- CsNaTlBi (space group R3m, No. 160): PBEsol lowest optical phonon at the zone centre (negative if imaginary) 36.36 cm⁻¹
- CaPr$_2$S$_3$ (space group P-3m1, No. 164): PET-OMat-S (machine-learned potential) lowest optical phonon at the zone centre (negative if imaginary) 92.43 cm⁻¹
- Hf$_4$InPC$_2$ (space group P-6m2, No. 187): HSE06 lowest optical phonon at the zone centre (negative if imaginary) 67.50 cm⁻¹
- L12 Pd$_3$Sn, under biaxial strain of +0.75% in the (111) plane: r2SCAN lowest optical phonon at the zone centre (negative if imaginary) 100.4 cm⁻¹
- Mg2AgAu4 (space group I4/mmm): PBEsol lowest optical phonon at the zone centre (negative if imaginary) 47.82 cm⁻¹, resistivity from phonons at 300 K (in the basal plane) 6.195 μΩ cm, resistivity from phonons at 300 K (along c) 8.401 μΩ cm, electron-phonon coupling constant λ 0.234, electrons' mean free path at 300 K 21.96 nm
- ordered Cs$_{0.5}$Rb$_{0.5}$AgTe (space group P-3m1, No. 164): SevenNet-0+D3(BJ) (machine-learned potential) lowest optical phonon at the zone centre (negative if imaginary) 30.92 cm⁻¹
- ZrV$_3$C$_4$ (space group Pmm2, No. 25), using the TiV$_3$C$_4$ cell parameters: PBEsol lowest optical phonon at the zone centre (negative if imaginary) 92.96 cm⁻¹
- Zr$_2$Ta$_2$C$_3$ (space group C2/m, No. 12): PBEsol lowest optical phonon at the zone centre (negative if imaginary) 139.2 cm⁻¹